Within r2SCAN+rVV10, aluminum silicon phosphorus oxide glass (Si/(Al+Si+P) = 0.36, P/(Al+Si+P) = 0.16) (remark: a learned potential made the glass; this method failed its lab check; its conductivities tend to be low) is found to have an Allen-Feldman thermal conductivity at 300 K of 0.921 W/m-K and an α(300 K) of 0.484 mm²/s.
An I(Se) center in RhBiSe (P213, No. 198) was studied in r2SCAN with HSE06 band edges (remark: further charges may be stable), where its (+1/0) donor level above the valence band equals 0.68 eV and its (+1/0) donor level below the conduction band equals 0.02 eV.
Within r2SCAN with spin–orbit coupling, electron transport in Rb2P3 (Fmmm, No. 69) (remark: The undoped crystal's own electrons and holes change the coefficient by 10 μV/K or more up to 10¹⁸ per cm³ at 900 K, and the second set's often at heavier doping and lower temperature too. Those values hang on the gap, and on giving electrons and holes the same relaxation time. r2SCAN usually makes a gap too narrow. HSE06 gives these bands a gap of 1.35 eV) is found to have a (S²σ/τ)_max at T = 300 K subject to abs(S) ≥ 100 μV/K of 4.1 ×10¹⁰ W/(m K² s) and a (S²σ/τ)_max at T = 600 K subject to abs(S) ≥ 100 μV/K of 13 ×10¹⁰ W/(m K² s).
Ca2Pd3ZnAl4 (P-4m2) was studied in r2SCAN, where its E_form equals -0.67 eV/atom.
Within r2SCAN+D3(BJ), InYSe3 (P3m1, No. 156) is found to have a lattice constant a of 4.145 Å, a lattice constant c of 9.665 Å, a theoretical density of 5.089 g/cm3 and an average nearest-neighbor distance ⟨dNN⟩ of 2.651 Å.
Within MACE-MPA-0 (machine-learned potential), GaFe2Ge (Fm-3m, No. 225) is found to have a B0 of 140 GPa.
Within r2SCAN+U, MnCoBi2O6 (C2/c, No. 15) is found to have a Vzz(Bi) of -32.2 ×10²¹ V/m², an asymmetry parameter η of the Bi EFG tensor of 0.25, an abs(CQ) for Bi of 329 MHz, a highest Bi NQR frequency of 54.5 MHz, a Vzz(Co) of 9.84 ×10²¹ V/m² and an asymmetry parameter η of the Co EFG tensor of 0.29.
Within r2SCAN+rVV10 shifted to the HSE06 gap, PuLaLi2Se4 (P2/m, No. 10) is found to have a long-wavelength limit of the optical refractive index n∞ of 2.45, an electronic part of the relative permittivity (εel) of 6.02, a RI at 589 nm of 2.70, a birefringence in the long-wavelength limit of 0.181 and a photon energy hν at the 1 per micron onset of direct absorption of 2.26 eV.
Within r2SCAN, InPt4Y2Ge3 (P-4m2, No. 115) is found to have a volume per atom of 19.0 Å³ per atom.
Within PBEsol, Li2KRbSe2 (P4mm, No. 99) (+3% biaxial strain in the (110) plane) is found to have a frequency of the lowest Γ-point optical mode (negative values denote imaginary frequencies) of 68.13 cm-1, an orientationally averaged electronic relative permittivity εr,∞ of 4.134 and a zero-frequency electronic refractive index (directional average) of 2.033.
Within r2SCAN, CsPr(SO4)2 (Pnna) is found to have a Cs a-axis RMS displacement at 298 K of 0.137 Å, a r.m.s. amplitude of vibration of cesium parallel to the b axis at 298 K of 0.133 Å, a u_rms,∥c(Cs, 298 K) of 0.141 Å, a Pr a-axis RMS displacement at 298 K of 0.119 Å, a r.m.s. amplitude of vibration of praseodymium parallel to the b axis at 298 K of 0.106 Å and a u_rms,∥c(Pr, 298 K) of 0.086 Å.
Within r2SCAN+U, YNiO3 (P63cm) is found to have a mean net atomic charge of Y from Bader analysis of 2.24 e, a mean net atomic charge of Ni from Bader analysis of 1.44 e and a mean net atomic charge of O from Bader analysis of -1.23 e.
V2In2O7 (Fd-3m, No. 227) was studied in Meep, on r2SCAN+U with the gap of HSE06, where its wire-grid extinction ratio (ER) at λ = 365 nm equals 2.5 dB and its wire-grid polarizer transmittance at 365 nm equals 92 %.
Within r2SCAN, PdLa2Si3 (Fmmm, No. 69) is found to have a calculated bandgap of 0.00 eV.
Within HSE06, PtPdBa2H8 (C2/m, No. 12) is found to have a frequency of the lowest Γ-point optical mode (negative values denote imaginary frequencies) of 56.01 cm-1.
Ge4Sn4S2Te5Se (P2/m, No. 10) was studied in PET-OMat-S (machine-learned potential) (remark: without LO-TO splitting), where its highest optical phonon frequency at Γ equals 192 cm-1.